Simulation summary

compound & space group & case & experiment & theory & remark & result \\
\hline
YSc$_2$P$_3$ & P-3m1, trigonal & - & - & DFT (r2SCAN) & - & elastic modulus c$_{11}$ 182 GPa; elastic modulus c$_{12}$ 49.5 GPa; elastic modulus c$_{13}$ 60.8 GPa; elastic modulus c$_{33}$ 170 GPa; elastic modulus c$_{44}$ 78.0 GPa; elastic modulus c$_{14}$ 16.8 GPa \\
Cs4MgBi2 & R-3m & - & - & DFT (r2SCAN) & - & shear elastic modulus 4 GPa; E 10 GPa \\
Li2Sr2Nb3O10 & I4/mmm & - & - & r2SCAN+rVV10 & - & average volume per atom 12.1 Å3/atom \\
LiCu$_5$F$_{12}$ & Cmmm, orthorhombic & - & - & hybrid DFT (HSE06) & - & computed spin-resolved band gap (one channel) 7.12 eV \\
YTaON2 & P-1 & - & - & DFT (r2SCAN) & - & enthalpy of formation -2.23 eV/atom \\
YCa$_2$SbO$_6$ & R3, rhombohedral & - & - & AM05 & doubtful: it includes the strain energy of another functional's geometry & enthalpy of formation -2.64 eV/atom \\
Sr$_2$ZnZrSe$_5$ & Cmc2$_1$, orthorhombic & - & - & r2SCAN+rVV10 & - & elastic modulus c$_{44}$ 24.1 GPa; elastic modulus c$_{55}$ 35.3 GPa; elastic modulus c$_{66}$ 30.4 GPa \\
sinoite (Si$_2$N$_2$O) & - & B–H defect pair ($\mathrm{B_{Si}}$–$\mathrm{H_{i}}$) & - & PBE0 & B_Si–H_i(-2) is lower with its parts further apart & ε(0/2-) − E$_v$ 5.34 eV \\
Sc$_2$Mn$_3$Ir & C2/m, monoclinic & - & - & DFT (r2SCAN) & - & average partial charge on scandium by Bader partitioning 1.50 e; average partial charge on manganese by Bader partitioning -0.24 e; average partial charge on iridium by Bader partitioning -2.27 e \\
PtCrTiO$_6$ & P4$_2$nm, tetragonal & - & - & DFT (r2SCAN) & - & incompressibility 248 GPa \\
Ti$_2$HfIn & Cmmm, orthorhombic & - & - & HISS & - & computed E$_{gap}$ 0.00 eV \\
CdPaF$_6$ & Fm-3m, cubic & - & - & DFT (r2SCAN) & - & density of states effective mass for electrons 1.4 mₑ; effective density of states at the conduction band edge at 300 K 4.1e+19 cm^-3; energy offset of the next same-spin conduction band 0.46 eV; energy separation to the opposite-spin conduction band minimum 0.05 eV; m*$_{DOS}$,h 32 mₑ; valence band effective density of states N$_v$ at 300 K 4.6e+21 cm^-3 \\
BaScTe$_3$ & C2/m, monoclinic & - & - & r2SCAN+rVV10 shifted to the HSE06 gap & - & computed absorption onset energy minus bandgap 0.30 eV; direct-transition absorption onset at α = 10 × 10⁴ cm⁻¹ 1.94 eV; coefficient of direct absorption for 589 nm light 17 per μm; limiting efficiency of a 0.5-micrometre-thick solar cell based on the direct absorption spectrum 22.2 % \\
BaFe$_3$(CO$_3$)$_4$ & R3, rhombohedral & - & - & hybrid DFT (HSE06) & - & computed E$_{gap}$ 3.79 eV \\
Sr2SiO4 & Fddd & - & Sr2SiO4 (phase not stated): formation enthalpy -2304.5 kJ/mol (298 K) & DFT-LDA & doubtful: it includes the strain energy of another functional's geometry & enthalpy of formation -3.36 eV/atom \\
C$_{10}$H$_{16}$CaCuO$_{10}$ & P-1, triclinic & - & - & r2SCAN+rVV10 & - & net magnetic moment μ 0.03 μ_B/atom \\
Fe$_3$Ni$_4$ & Immm, orthorhombic & - & - & DFT (r2SCAN) & - & net magnetic moment μ 1.64 μ_B/atom \\
SeO2 & P42/mbc & - & refractive index 1.76 (at 589 nm) & HSE06+BSE & - & binding energy E$_b$ of the lowest-energy direct exciton 1.128 eV; optical gap (lowest bright exciton) 4.368 eV; RI at 589 nm (incl. excitons) 2.134 \\
15R-SiC & R3m, rhombohedral & -0.8% biaxial strain in the (11-20) plane & - & DFT (r2SCAN) & - & lowest optical-branch frequency at the BZ center (negative for an imaginary mode) 170.1 1/cm \\
Dy$_3$Au$_3$Sb$_4$ & I-43d, cubic & - & - & r2SCAN shifted to the HSE06 gap & - & coefficient of direct absorption for 589 nm light 78 per μm; limiting efficiency of a 0.5-micrometre-thick solar cell based on the direct absorption spectrum 23.1 % \\
YRhIrIn & F-43m, cubic & - & - & DFT (r2SCAN) & - & enthalpy of formation -0.69 eV/atom \\
Ti2Ge & I4/mcm & - & - & PET-OMat-S (machine-learned potential) & - & enthalpy of formation -0.56 eV/atom \\
Sr$_2$Pd$_4$SnGe$_3$ & P-4m2, tetragonal & - & - & DFT (r2SCAN) & - & product of resistivity and electron mean free path along the least favourable axis 44.8 ×10⁻¹⁶ Ω m² \\
MoNiRhPt & I-4m2, tetragonal & - & - & DFT (r2SCAN) & - & orbital-resolved DOS at E$_F$ for Mo 4d (eV⁻¹ per Mo atom) 0.97; orbital-resolved DOS at E$_F$ for Ni 3d (eV⁻¹ per Ni atom) 0.78; orbital-resolved DOS at E$_F$ for Rh 4d (eV⁻¹ per Rh atom) 0.55; orbital-resolved DOS at E$_F$ for Pt 5d (eV⁻¹ per Pt atom) 0.35 \\